First-principles data

Calculations on orthorhombic calcium metagermanate perovskite (CaGeO3) with r²SCAN, harmonic, at constant volume yield a harmonic vibrational heat capacity at 298 K calculated with r2SCAN of 95.0 J/(mol K).